DFT results

| Formula | Symmetry | System | Functional | Remark | Result |
|---|---|---|---|---|---|
| Ca2Ti3O8 | C2/m, monoclinic | Ti on the Ca site (Ti_Ca) | DD-RSH-CAM | further charges may be stable | (3+/2+) thermodynamic transition level above the valence band edge 1.76 eV; (3+/2+) thermodynamic transition level below the conduction band edge 4.09 eV; (2+/+) thermodynamic transition level above the valence band edge 4.65 eV |
| C14H8Ag2N8 | P-1, triclinic | - | r2SCAN+rVV10 | - | V_zz(Ag) -19.1 ×10²¹ V/m²; η_Q(Ag) 0.36 |
| Mn2CoGa | F-43m | - | r2SCAN | - | volume 12.8 Å3/atom |
| Ag3AuSe2 | R32, rhombohedral | substitutional Pb on the Ag site (Pb_Ag), 1 out of 12 | SevenNet-l3i5+D3(BJ) (machine-learned potential) | - | substitution energy -0.23 eV |
| Ba4In2Te2S5 | P4/mbm | - | r2SCAN+rVV10 | - | Ba RMS displacement per axis at 298 K 0.107 Å; In RMS displacement per axis at 298 K 0.105 Å; Te RMS displacement per axis at 298 K 0.112 Å; S RMS displacement per axis at 298 K 0.111 Å |
| Y4Te3Se2S2 | C2/m, monoclinic | - | r2SCAN+rVV10 | - | stiffness matrix element C44 21.9 GPa; stiffness matrix element C55 32.5 GPa; stiffness matrix element C66 28.1 GPa; stiffness matrix element C15 -2.2 GPa; stiffness matrix element C25 0.5 GPa; stiffness matrix element C35 -2.9 GPa |
| Mg2C3 | C2/m | +3% biaxial strain in the (100) plane | LDA | - | frequency of the lowest Γ-point optical mode (negative values denote imaginary frequencies) 207.9 cm-1 |
| La2SnO | P4/nmm, tetragonal | - | HSE06 | - | theoretical bandgap 0.00 eV |